DFT results

formula	space group	method	result
Nb2WMo5	Imm2, orthorhombic	DFT (PBEsol)	volume of the conventional unit cell 253.7 Å³; number of formula units Z 2; volume per atom 15.86 Å³
Pd2NiTe6	P-31m, trigonal	r2SCAN meta-GGA	volume of the conventional unit cell 220.3 Å³; number of formula units Z 1
W2SeTe3	P3m1, trigonal	r2SCAN+D3(BJ)	volume of the conventional unit cell 144.9 Å³; number of formula units Z 1
Cu3AsSe4	P-43m, cubic	rMS-RPBEl	volume of the conventional unit cell (8 atoms) 174.1 Å³; volume per atom 21.76 Å³
Ca2I3Br	P-3m1, trigonal	r2SCAN meta-GGA	volume of the conventional unit cell 215.7 Å³; number of formula units Z 1
double perovskite Ca2MnReO6	-	r2SCAN+U	volume of the conventional unit cell (Z = 2) 237.8 Å³
CdBiP	C2, monoclinic	DFT-LDA	volume of the conventional unit cell (12 atoms) 313.2 Å³
Mg4GeSe5	I4/m, tetragonal	PET-OMAD-S (machine-learned potential)	volume of the conventional unit cell 411.0 Å³; number of formula units Z 2
TeSO6	P-1, triclinic	r2SCAN+D4	volume of the conventional unit cell 205.1 Å³; number of formula units Z 2
SbBr2F	Pnma, orthorhombic	r2SCAN+D4	volume of the conventional unit cell 464.3 Å³; number of formula units Z 4
Zn(OH)Cl	Pna21, orthorhombic	DFT (PBEsol)	volume of the conventional unit cell (Z = 4) 253.9 Å³
Bi4Te	P-3m1, trigonal	r2SCAN+rVV10	volume of the conventional unit cell (Z = 3) 530.1 Å³